Computed values

Task: estimate the r2SCAN with spin–orbit coupling result for electrons in the conduction band of ordered CdTe₀.₂₅Se₀.₅S₀.₂₅ (I4̄2m).
Answer: Seebeck coefficient at 300 K (doping 1e+18 per cm³) -213 μV/K and Seebeck coefficient at 300 K (doping 1e+19 per cm³) -72 μV/K

Q: What does HSE06 with spin–orbit coupling give for hole carriers in Cs₂ZrO₃ (Cmcm)?
A: The Seebeck coefficient at 300 K (doping 1e+18 per cm³) is 744 μV/K, the Seebeck coefficient at 300 K (doping 1e+19 per cm³) is 546 μV/K, the Seebeck coefficient at 300 K (doping 1e+20 per cm³) is 351 μV/K and the Seebeck coefficient at 300 K (doping 1e+21 per cm³) is 174 μV/K.

Task: estimate the HSE06 with spin–orbit coupling result for electrons in the conduction band of Ca₃W₂N₆ (I4/mmm).
Answer: Seebeck coefficient at 300 K (doping 1e+18 per cm³) -2 μV/K and Seebeck coefficient at 300 K (doping 1e+19 per cm³) -2 μV/K

Q: What does r2SCAN with spin–orbit coupling give for electrons in the conduction band of Ni₃Ga₇ (Im3̄m) (remark: The undoped crystal's own electrons and holes change the coefficient by 10 μV/K or more up to 10²¹ per cm³ at 300 K, up to 10²¹ at 600 K and up to 10²¹ at 900 K, and the second set's often at heavier doping and lower temperature too. Those values hang on the overlap, and on giving electrons and holes the same relaxation time. HSE06 gives these bands no gap)?
A: The Seebeck coefficient at 300 K (doping 1e+18 per cm³) is -4 μV/K, the Seebeck coefficient at 300 K (doping 1e+19 per cm³) is -4 μV/K, the Seebeck coefficient at 300 K (doping 1e+20 per cm³) is -4 μV/K and the Seebeck coefficient at 300 K (doping 1e+21 per cm³) is -2 μV/K.

Task: estimate the r2SCAN with spin–orbit coupling result for hole carriers in BeP₂ (C2/c) (remark: The undoped crystal's own electrons and holes change the coefficient by 10 μV/K or more up to 10¹⁸ per cm³ at 900 K, and the second set's often at heavier doping and lower temperature too. Those values hang on the gap, and on giving electrons and holes the same relaxation time. r2SCAN usually makes a gap too narrow. HSE06 gives these bands a gap of 1.53 eV).
Answer: Seebeck coefficient at 300 K (doping 1e+18 per cm³) 476 μV/K, Seebeck coefficient at 300 K (doping 1e+19 per cm³) 283 μV/K, Seebeck coefficient at 300 K (doping 1e+20 per cm³) 122 μV/K and Seebeck coefficient at 300 K (doping 1e+21 per cm³) 43 μV/K

Q: What does r2SCAN with spin–orbit coupling give for electrons in the conduction band of Ca₂N₂F (C2/c) (remark: The undoped crystal's own electrons and holes change the coefficient by 10 μV/K or more up to 10²¹ per cm³ at 300 K, up to 10²¹ at 600 K and up to 10²¹ at 900 K, and the second set's often at heavier doping and lower temperature too. Those values, of which some even have their sign reversed, hang on the overlap, and on giving electrons and holes the same relaxation time. r2SCAN can close a real gap. HSE06 gives these bands no gap)?
A: The Seebeck coefficient at 300 K (doping 1e+18 per cm³) is -1 μV/K, the Seebeck coefficient at 300 K (doping 1e+19 per cm³) is -1 μV/K, the Seebeck coefficient at 300 K (doping 1e+20 per cm³) is 0 μV/K and the Seebeck coefficient at 300 K (doping 1e+21 per cm³) is 1 μV/K.

Q: What does r2SCAN with spin–orbit coupling give for hole carriers in PdSe₂ (C2/c) (remark: The undoped crystal's own electrons and holes change the coefficient by 10 μV/K or more up to 10¹⁹ per cm³ at 300 K, up to 10²⁰ at 600 K and up to 10²¹ at 900 K, and the second set's often at heavier doping and lower temperature too. Those values, of which some even have their sign reversed, hang on the gap, and on giving electrons and holes the same relaxation time. r2SCAN usually makes a gap too narrow. HSE06 gives these bands a gap of 0.71 eV)?
A: The Seebeck coefficient at 300 K (doping 1e+18 per cm³) is -121 μV/K, the Seebeck coefficient at 300 K (doping 1e+19 per cm³) is 256 μV/K, the Seebeck coefficient at 300 K (doping 1e+20 per cm³) is 230 μV/K and the Seebeck coefficient at 300 K (doping 1e+21 per cm³) is 99 μV/K.

Task: estimate the HSE06 with spin–orbit coupling result for hole carriers in AgSCN (C2/c).
Answer: Seebeck coefficient at 300 K (doping 1e+18 per cm³) 569 μV/K, Seebeck coefficient at 300 K (doping 1e+19 per cm³) 371 μV/K, Seebeck coefficient at 300 K (doping 1e+20 per cm³) 182 μV/K and Seebeck coefficient at 300 K (doping 1e+21 per cm³) 47 μV/K

Task: estimate the HSE06 with spin–orbit coupling result for electrons in the conduction band of KBaPO₄ (Pnma).
Answer: Seebeck coefficient at 300 K (doping 1e+18 per cm³) -398 μV/K, Seebeck coefficient at 300 K (doping 1e+19 per cm³) -208 μV/K and Seebeck coefficient at 300 K (doping 1e+20 per cm³) -66 μV/K

Task: estimate the HSE06 with spin–orbit coupling result for electrons in Na2C2O4 (P21/c).
Answer: Seebeck coefficient at 300 K (doping 1e+18 per cm³) -619 μV/K, Seebeck coefficient at 300 K (doping 1e+19 per cm³) -422 μV/K, Seebeck coefficient at 300 K (doping 1e+20 per cm³) -230 μV/K and Seebeck coefficient at 300 K (doping 1e+21 per cm³) -74 μV/K

Task: estimate the HSE06 with spin–orbit coupling result for hole carriers in LiAlMo₂O₈ (P1̄) (remark: The holes are so heavy that they may hop rather than move in bands, which the calculation assumes).
Answer: Seebeck coefficient at 300 K (doping 1e+18 per cm³) 788 μV/K, Seebeck coefficient at 300 K (doping 1e+19 per cm³) 589 μV/K, Seebeck coefficient at 300 K (doping 1e+20 per cm³) 391 μV/K and Seebeck coefficient at 300 K (doping 1e+21 per cm³) 197 μV/K

Task: estimate the r2SCAN with spin–orbit coupling result for holes in LaCuW2O8 (P-1) (remark: The undoped crystal's own electrons and holes change the coefficient by 10 μV/K or more up to 10¹⁸ per cm³ at 900 K, and the second set's often at heavier doping and lower temperature too. Those values hang on the gap, and on giving electrons and holes the same relaxation time. r2SCAN usually makes a gap too narrow. HSE06 gives these bands a gap of 2.63 eV).
Answer: Seebeck coefficient at 300 K (doping 1e+18 per cm³) 687 μV/K, Seebeck coefficient at 300 K (doping 1e+19 per cm³) 489 μV/K, Seebeck coefficient at 300 K (doping 1e+20 per cm³) 294 μV/K and Seebeck coefficient at 300 K (doping 1e+21 per cm³) 116 μV/K

Q: What does r2SCAN with spin–orbit coupling give for holes in Sr2P2Se6 (P21/c)?
A: The Seebeck coefficient at 300 K (doping 1e+18 per cm³) is 610 μV/K, the Seebeck coefficient at 300 K (doping 1e+19 per cm³) is 414 μV/K, the Seebeck coefficient at 300 K (doping 1e+20 per cm³) is 234 μV/K and the Seebeck coefficient at 300 K (doping 1e+21 per cm³) is 88 μV/K.

Q: What does r2SCAN with spin–orbit coupling give for electrons in NaBa3TaO6 (R-3c)?
A: The Seebeck coefficient at 300 K (doping 1e+18 per cm³) is -598 μV/K, the Seebeck coefficient at 300 K (doping 1e+19 per cm³) is -400 μV/K, the Seebeck coefficient at 300 K (doping 1e+20 per cm³) is -210 μV/K and the Seebeck coefficient at 300 K (doping 1e+21 per cm³) is -66 μV/K.

Task: estimate the HSE06 with spin–orbit coupling result for electrons in SbO(AsO4) (C2/c).
Answer: Seebeck coefficient at 300 K (doping 1e+18 per cm³) -384 μV/K, Seebeck coefficient at 300 K (doping 1e+19 per cm³) -196 μV/K and Seebeck coefficient at 300 K (doping 1e+20 per cm³) -60 μV/K

Q: What does r2SCAN with spin–orbit coupling give for hole carriers in CaAuScSe₃ (P2₁/m) (remark: The undoped crystal's own electrons and holes change the coefficient by 10 μV/K or more up to 10¹⁹ per cm³ at 300 K, up to 10²⁰ at 600 K and up to 10²⁰ at 900 K, and the second set's often at heavier doping and lower temperature too. Those values hang on the gap, and on giving electrons and holes the same relaxation time. r2SCAN usually makes a gap too narrow. HSE06 gives these bands a gap of 0.18 eV)?
A: The Seebeck coefficient at 300 K (doping 1e+18 per cm³) is 35 μV/K, the Seebeck coefficient at 300 K (doping 1e+19 per cm³) is 74 μV/K, the Seebeck coefficient at 300 K (doping 1e+20 per cm³) is 92 μV/K and the Seebeck coefficient at 300 K (doping 1e+21 per cm³) is 2 μV/K.

Task: estimate the r2SCAN with spin–orbit coupling result for electrons in the conduction band of As₂Se₂S (R3̄m) (remark: The undoped crystal's own electrons and holes change the coefficient by 10 μV/K or more up to 10¹⁸ per cm³ at 600 K and up to 10¹⁹ at 900 K, and the second set's often at heavier doping and lower temperature too. Those values hang on the gap, and on giving electrons and holes the same relaxation time. r2SCAN usually makes a gap too narrow. HSE06 gives these bands a gap of 0.80 eV).
Answer: Seebeck coefficient at 300 K (doping 1e+18 per cm³) -315 μV/K, Seebeck coefficient at 300 K (doping 1e+19 per cm³) -168 μV/K, Seebeck coefficient at 300 K (doping 1e+20 per cm³) -96 μV/K and Seebeck coefficient at 300 K (doping 1e+21 per cm³) -35 μV/K

Task: estimate the r2SCAN with spin–orbit coupling result for holes in HoP5 (P21/m) (remark: The undoped crystal's own electrons and holes change the coefficient by 10 μV/K or more up to 10¹⁹ per cm³ at 600 K and up to 10²⁰ at 900 K, and the second set's often at heavier doping and lower temperature too. Those values, of which some even have their sign reversed, hang on the gap, and on giving electrons and holes the same relaxation time. r2SCAN usually makes a gap too narrow. In the DFT code and without spin-orbit coupling, HSE06 gives these bands a gap of 0.67 eV).
Answer: Seebeck coefficient at 300 K (doping 1e+18 per cm³) 450 μV/K, Seebeck coefficient at 300 K (doping 1e+19 per cm³) 260 μV/K, Seebeck coefficient at 300 K (doping 1e+20 per cm³) 104 μV/K and Seebeck coefficient at 300 K (doping 1e+21 per cm³) 52 μV/K

Q: What does HSE06 with spin–orbit coupling give for electrons in BeAs2 (P21/c)?
A: The Seebeck coefficient at 300 K (doping 1e+18 per cm³) is -553 μV/K, the Seebeck coefficient at 300 K (doping 1e+19 per cm³) is -356 μV/K, the Seebeck coefficient at 300 K (doping 1e+20 per cm³) is -173 μV/K and the Seebeck coefficient at 300 K (doping 1e+21 per cm³) is -28 μV/K.

Q: What does r2SCAN with spin–orbit coupling give for electrons in the conduction band of Cs₂Te₅ (Cmcm) (remark: The undoped crystal's own electrons and holes change the coefficient by 10 μV/K or more up to 10¹⁸ per cm³ at 600 K and up to 10¹⁹ at 900 K, and the second set's often at heavier doping and lower temperature too. Those values hang on the gap, and on giving electrons and holes the same relaxation time. r2SCAN usually makes a gap too narrow. HSE06 gives these bands a gap of 0.83 eV)?
A: The Seebeck coefficient at 300 K (doping 1e+18 per cm³) is -466 μV/K, the Seebeck coefficient at 300 K (doping 1e+19 per cm³) is -270 μV/K, the Seebeck coefficient at 300 K (doping 1e+20 per cm³) is -102 μV/K and the Seebeck coefficient at 300 K (doping 1e+21 per cm³) is -40 μV/K.

Task: estimate the HSE06 with spin–orbit coupling result for hole carriers in TiRhAs (F4̄3m).
Answer: Seebeck coefficient at 300 K (doping 1e+18 per cm³) 557 μV/K, Seebeck coefficient at 300 K (doping 1e+19 per cm³) 361 μV/K, Seebeck coefficient at 300 K (doping 1e+20 per cm³) 182 μV/K and Seebeck coefficient at 300 K (doping 1e+21 per cm³) 70 μV/K

Q: What does HSE06 with spin–orbit coupling give for holes in CdCN3H6Br3 (C2/c)?
A: The Seebeck coefficient at 300 K (doping 1e+18 per cm³) is 715 μV/K, the Seebeck coefficient at 300 K (doping 1e+19 per cm³) is 517 μV/K, the Seebeck coefficient at 300 K (doping 1e+20 per cm³) is 318 μV/K and the Seebeck coefficient at 300 K (doping 1e+21 per cm³) is 113 μV/K.

Q: What does r2SCAN with spin–orbit coupling give for hole carriers in Al₂SiSe (I4̄2d)?
A: The Seebeck coefficient at 300 K (doping 1e+18 per cm³) is 616 μV/K, the Seebeck coefficient at 300 K (doping 1e+19 per cm³) is 419 μV/K, the Seebeck coefficient at 300 K (doping 1e+20 per cm³) is 230 μV/K and the Seebeck coefficient at 300 K (doping 1e+21 per cm³) is 84 μV/K.

Q: What does HSE06 with spin–orbit coupling give for electrons in the conduction band of BaYCuSe₃ (Cmcm)?
A: The Seebeck coefficient at 300 K (doping 1e+18 per cm³) is -418 μV/K, the Seebeck coefficient at 300 K (doping 1e+19 per cm³) is -226 μV/K and the Seebeck coefficient at 300 K (doping 1e+20 per cm³) is -76 μV/K.

Task: estimate the HSE06 with spin–orbit coupling result for hole carriers in In₂AlAs₃ (I4̄m2).
Answer: Seebeck coefficient at 300 K (doping 1e+18 per cm³) 380 μV/K, Seebeck coefficient at 300 K (doping 1e+19 per cm³) 219 μV/K, Seebeck coefficient at 300 K (doping 1e+20 per cm³) 107 μV/K and Seebeck coefficient at 300 K (doping 1e+21 per cm³) 41 μV/K

Task: estimate the r2SCAN with spin–orbit coupling result for holes in CsAuF4 (Immm).
Answer: Seebeck coefficient at 300 K (doping 1e+18 per cm³) 685 μV/K, Seebeck coefficient at 300 K (doping 1e+19 per cm³) 487 μV/K, Seebeck coefficient at 300 K (doping 1e+20 per cm³) 288 μV/K and Seebeck coefficient at 300 K (doping 1e+21 per cm³) 93 μV/K

Task: estimate the r2SCAN with spin–orbit coupling result for electrons in the conduction band of MgAl₂Si₆O₁₆ (P1).
Answer: Seebeck coefficient at 300 K (doping 1e+18 per cm³) -412 μV/K, Seebeck coefficient at 300 K (doping 1e+19 per cm³) -221 μV/K and Seebeck coefficient at 300 K (doping 1e+20 per cm³) -72 μV/K

Task: estimate the HSE06 with spin–orbit coupling result for electrons in the conduction band of wulfenite (PbMoO₄) (I4₁/a).
Answer: Seebeck coefficient at 300 K (doping 1e+18 per cm³) -656 μV/K, Seebeck coefficient at 300 K (doping 1e+19 per cm³) -457 μV/K, Seebeck coefficient at 300 K (doping 1e+20 per cm³) -260 μV/K and Seebeck coefficient at 300 K (doping 1e+21 per cm³) -76 μV/K

Q: What does HSE06 with spin–orbit coupling give for hole carriers in InSb₂S₄Cl (C2/m)?
A: The Seebeck coefficient at 300 K (doping 1e+18 per cm³) is 570 μV/K, the Seebeck coefficient at 300 K (doping 1e+19 per cm³) is 374 μV/K, the Seebeck coefficient at 300 K (doping 1e+20 per cm³) is 190 μV/K and the Seebeck coefficient at 300 K (doping 1e+21 per cm³) is 69 μV/K.

Task: estimate the r2SCAN with spin–orbit coupling result for electrons in Ba2Y2O5 (C2/m).
Answer: Seebeck coefficient at 300 K (doping 1e+18 per cm³) -513 μV/K, Seebeck coefficient at 300 K (doping 1e+19 per cm³) -317 μV/K, Seebeck coefficient at 300 K (doping 1e+20 per cm³) -138 μV/K and Seebeck coefficient at 300 K (doping 1e+21 per cm³) -38 μV/K

Task: estimate the HSE06 with spin–orbit coupling result for holes in orthorhombic SiP (Cmc21).
Answer: Seebeck coefficient at 300 K (doping 1e+18 per cm³) 542 μV/K, Seebeck coefficient at 300 K (doping 1e+19 per cm³) 345 μV/K and Seebeck coefficient at 300 K (doping 1e+20 per cm³) 160 μV/K

Q: What does HSE06 with spin–orbit coupling give for hole carriers in Ge₃Te₂Se (P3̄m1)?
A: The Seebeck coefficient at 300 K (doping 1e+18 per cm³) is 226 μV/K and the Seebeck coefficient at 300 K (doping 1e+20 per cm³) is 76 μV/K.